DFT results

According to HSE06+D3, zinc-blende GeSi has a formation energy of 0.02 eV/atom.
According to r2SCAN+rVV10, cubic TiFe4Au (No. 216) (remark: doubtful) has a formation energy of -0.11 eV/atom.
According to r²SCAN, orthorhombic VCr2 (No. 63) has a formation energy of 0.03 eV/atom.
At the r²SCAN level, rhombohedral KCd2Ge2As3 (No. 166) shows a formation energy of -0.04 eV/atom.
According to r2SCAN+rVV10, orthorhombic HfZrSe4 (No. 26) has a formation energy of -1.55 eV/atom.
At the GGA-PBEsol level, MgNi6AsP3 (Amm2) shows a formation energy of -0.55 eV/atom.
According to GGA-PBEsol, hexagonal potassium aluminate (KAlO2) (No. 194) has a formation energy of -2.47 eV/atom. As measured, KAlO2 (Pbca) has a formation enthalpy of -1141 kJ/mol (298 K).
According to r²SCAN, monoclinic In2IrO5 (No. 10) has a formation energy of -1.37 eV/atom.
At the r2SCAN+U level, monoclinic CoMn2O5 (No. 4) shows a formation energy of -1.73 eV/atom.
At the r²SCAN level, tetragonal Nb6MoRh (No. 139) shows a formation energy of -0.17 eV/atom.
At the r²SCAN level, tetragonal Ca2MgRh4Ge3 (No. 115) shows a formation energy of -0.77 eV/atom.
According to r²SCAN, orthorhombic Zr5Sb (No. 65) has a formation energy of -0.29 eV/atom.